{"formula": "tetragonal Ru4Ga3B2", "sg": "P4/mmm, tetragonal", "case": "99Ru Mössbauer spectroscopy", "xc": "r2SCAN", "mean isomer shift against Ru metal [mm/s]": -0.50}